First-principles data

| compound | space group | functional | result |
|---|---|---|---|
| Fe8 Tc1 | Fmmm | DFT-r2SCAN | unit cell volume 436.3 Å³; number of formula units Z 4; volume per atom 12.12 Å³ |
| Hf2 N2 Po1 | P6₃/mmc | r²SCAN+rVV10 | unit cell volume 168.2 Å³; number of atoms in the cell 10 |
| GeSnO4 | P312 | MACE-MPA-0+D3(BJ) (machine-learned potential) | unit cell volume 247.6 Å³; number of formula units Z 2 |
| ordered Rb₀.₂Li₀.₈F | F4̄3m | DFT-HSE06 | unit cell volume (40 atoms) 525.2 Å³ |
| Ag2Al | C2/c | DFT-PBEsol | unit cell volume 193.0 Å³; number of formula units Z 4 |
| Cr2PtAu | Pmmm | DFT-PBE | unit cell volume (Z = 1) 60.48 Å³ |
| GaAlP2 | P-4m2 | GFN1-xTB (tight binding) | unit cell volume 87.63 Å³; number of formula units Z 1; volume per atom 21.91 Å³ |
| In7GaN5As3 | P3m1 | DFT-PBEsol | unit cell volume (Z = 1) 304.6 Å³ |
| Sc5AlN6 | P31m | PET-MAD-S 1.6 (machine-learned potential) | unit cell volume (12 atoms) 153.5 Å³ |
| cubic barium metatitanate | Pm3̄m | DFT-PBE | unit cell volume (5 atoms) 65.30 Å³ |
| Na2InBiCl6 | R3 | DFT-PBEsol | unit cell volume (hexagonal axes) 862.6 Å³; number of formula units Z 3; volume per atom 28.75 Å³ |
| Au1 Cd2 Zn3 | R3̄m | PET-OMat-S (machine-learned potential) | unit cell volume (hexagonal axes, Z = 3) 320.8 Å³; volume per atom 17.82 Å³ |
| Fe1 Ta6 V1 | Cmmm | PET-OMat-S (machine-learned potential) | unit cell volume 267.3 Å³; number of formula units Z 2; volume per atom 16.71 Å³ |
| Ca2Mg10Al3Ga | C2 | DFT-PBEsol | unit cell volume 745.1 Å³; number of formula units Z 2; volume per atom 23.29 Å³ |
| ZrC (zirconium(IV) carbide) | P6₃/mmc | SCAN | unit cell volume 61.46 Å³; number of formula units Z 2 |
| F6 Na1 Tl1 Zn1 | P3̄1c | DFT-r2SCAN | unit cell volume 250.6 Å³; number of atoms in the cell 18; volume per atom 13.92 Å³ |
| Br2 Cl2 Cs2 Zn1 | I4/mmm | r²SCAN-L | unit cell volume 459.1 Å³; number of formula units Z 2; volume per atom 32.79 Å³ |
| P2 S2 Ti7 | Imm2 | DFT-r2SCAN | unit cell volume (Z = 2) 322.5 Å³ |
| Mg1 Pt1 Zr2 | P4mm | DFT-r2SCAN | unit cell volume 80.68 Å³; number of atoms in the cell 4 |
| Ga3 In1 O6 | Cm | GFN1-xTB (tight binding) | unit cell volume 237.1 Å³; number of formula units Z 2 |
| LiSi2N3 | Cmc21 | DFT-r2SCAN | unit cell volume (Z = 4) 232.6 Å³ |
| CrB-type HfNi | - | PET-OMAD-S (machine-learned potential) | unit cell volume (8 atoms) 126.0 Å³ |
| Ge1 Ni1 Ta4 | P4/mcc | DFT-r2SCAN | unit cell volume (Z = 2) 193.7 Å³ |
| Ho3 S4 | I4̄3d | DFT-PBE | unit cell volume (Z = 4) 564.5 Å³ |
| As3 Ga6 P2 Sb1 | Cm | PET-MAD-S 1.6 (machine-learned potential) | unit cell volume (Z = 2) 548.4 Å³ |
| Cl4 In1 Li1 | R3̄m | DFT-PBE | unit cell volume (hexagonal axes, 18 atoms) 424.9 Å³ |
| ordered Cd₀.₅Zn₀.₅S₀.₅Se₀.₅ | P3m1 | DFT (LDA) | unit cell volume 366.7 Å³; number of atoms in the cell 16; volume per atom 22.92 Å³ |
| ordered Sc₀.₁₂₅Ga₀.₃₇₅Al₀.₅N | P3m1 | DFT-r2SCAN | unit cell volume 180.0 Å³; number of atoms in the cell 16 |
| Cu1 Hg1 Pd6 Rh1 Ru1 Sc10 | P4mm | DFT-r2SCAN | unit cell volume 356.0 Å³; number of formula units Z 1 |
| Ti5Si2C3 | R-3m | DFT-r2SCAN | unit cell volume (hexagonal axes) 370.5 Å³; number of formula units Z 3 |
| Al2 Bi1 P1 | I4̄2d | DFT-r2SCAN | unit cell volume 408.0 Å³; number of formula units Z 4; volume per atom 25.50 Å³ |
| Co1 In2 Ir1 | P4/mmm | MACE-MPA-0 (machine-learned potential) | unit cell volume 64.71 Å³; number of atoms in the cell 4 |